First-principles data

AlCa7O2Tl2 (010) (space group Amm2) by r2SCAN+rVV10 → surface energy 0.89 J/m2
Mo5Ru (10-13) (space group P-3m1) by r2SCAN+rVV10 → surface energy 3.25 J/m2
CoPd2Pt2 (103) (space group I4/mmm), a half-occupied layer of Co termination above Pt by r²SCAN → surface energy 1.83 J/m2
chalcopyrite CdP2Sn (001) (space group I-42d) by r2SCAN+rVV10 (remark: may be polar) → surface energy 0.93 J/m2